Calculated properties

[DFT-r2SCAN] ScFeAl4 (space group No. 51): elastic constant (C11) = 153 GPa, elastic constant (C12) = 75.1 GPa, elastic constant (C13) = 54.1 GPa, elastic constant (C22) = 162 GPa, elastic constant (C23) = 68.3 GPa, elastic constant (C33) = 175 GPa
[DFT-r2SCAN] MnPt5P (space group No. 123): elastic constant (C11) = 317 GPa, elastic constant (C12) = 217 GPa, elastic constant (C13) = 162 GPa, elastic constant (C33) = 335 GPa, elastic constant (C44) = 66.3 GPa, elastic constant (C66) = 136 GPa
[DFT-r2SCAN] MnAsSe (space group No. 14): elastic constant (C11) = 93.9 GPa, elastic constant (C12) = 44.9 GPa, elastic constant (C13) = 43.0 GPa, elastic constant (C22) = 110 GPa, elastic constant (C23) = 61.7 GPa, elastic constant (C33) = 117 GPa
[DFT-r2SCAN] Fe4P3 (space group No. 12): elastic constant (C44) = 102 GPa, elastic constant (C55) = 98.7 GPa, elastic constant (C66) = 120 GPa, elastic constant (C15) = -17.1 GPa, elastic constant (C25) = 27.2 GPa, elastic constant (C35) = 22.3 GPa
[DFT-r2SCAN] CaLaGa3OS6 (space group No. 4): elastic constant (C46) = 0.6 GPa
[DFT-r2SCAN] La2RuRhB2N2 (space group P-4m2): elastic constant (C11) = 230 GPa, elastic constant (C12) = 158 GPa, elastic constant (C13) = 128 GPa, elastic constant (C33) = 297 GPa, elastic constant (C44) = 68.2 GPa, elastic constant (C66) = 107 GPa
[r2SCAN+rVV10] RbEuAsS3 (space group No. 14): elastic constant (C11) = 47.9 GPa, elastic constant (C12) = 17.2 GPa, elastic constant (C13) = 16.4 GPa, elastic constant (C22) = 50.6 GPa, elastic constant (C23) = 21.3 GPa, elastic constant (C33) = 40.8 GPa
[DFT-r2SCAN] LaScCu2Ga2 (space group No. 164): elastic constant (C11) = 188 GPa, elastic constant (C12) = 57.8 GPa, elastic constant (C13) = 40.3 GPa, elastic constant (C33) = 149 GPa, elastic constant (C44) = 39.4 GPa, elastic constant (C14) = 6.9 GPa
[r2SCAN+rVV10] C20H17N3O3 (space group No. 1): elastic constant (C11) = 16.9 GPa, elastic constant (C12) = 12.7 GPa, elastic constant (C13) = 12.2 GPa, elastic constant (C22) = 25.9 GPa, elastic constant (C23) = 13.0 GPa, elastic constant (C33) = 17.3 GPa
[DFT-r2SCAN] Sc4P3Te (space group P63/mmc): elastic constant (C11) = 174 GPa, elastic constant (C12) = 50.6 GPa, elastic constant (C13) = 57.9 GPa, elastic constant (C33) = 159 GPa, elastic constant (C44) = 75.2 GPa
[r2SCAN+U] Fe3TeO8 (space group P2): elastic constant (C44) = 64.9 GPa, elastic constant (C55) = 107 GPa, elastic constant (C66) = 74.7 GPa, elastic constant (C15) = 6.6 GPa, elastic constant (C25) = 1.5 GPa, elastic constant (C35) = 7.2 GPa
[DFT-r2SCAN] Cu2ZnGeSe2S2 (space group No. 42): elastic constant (C11) = 123 GPa, elastic constant (C12) = 35.3 GPa, elastic constant (C13) = 60.9 GPa, elastic constant (C22) = 136 GPa, elastic constant (C23) = 60.5 GPa, elastic constant (C33) = 103 GPa
[DFT-r2SCAN] MgHfIr4Zn2 (space group P4/mmm): elastic constant (C11) = 345 GPa, elastic constant (C12) = 114 GPa, elastic constant (C13) = 168 GPa, elastic constant (C33) = 296 GPa, elastic constant (C44) = 117 GPa, elastic constant (C66) = 66.0 GPa
[DFT-r2SCAN] LaCuGe (space group No. 187): elastic constant (C11) = 163 GPa, elastic constant (C12) = 64.1 GPa, elastic constant (C13) = 40.4 GPa, elastic constant (C33) = 138 GPa, elastic constant (C44) = 36.7 GPa
[r2SCAN+rVV10] C24H22K2O12P4 (space group No. 2): elastic constant (C11) = 24.4 GPa, elastic constant (C12) = 19.0 GPa, elastic constant (C13) = 21.1 GPa, elastic constant (C22) = 33.4 GPa, elastic constant (C23) = 21.8 GPa, elastic constant (C33) = 68.9 GPa
[DFT-r2SCAN] AgBi6O4(PO4)4 (space group No. 2): elastic constant (C44) = 54.1 GPa, elastic constant (C55) = 37.8 GPa, elastic constant (C66) = 28.2 GPa, elastic constant (C14) = 4.7 GPa, elastic constant (C15) = -13.7 GPa, elastic constant (C16) = -8.6 GPa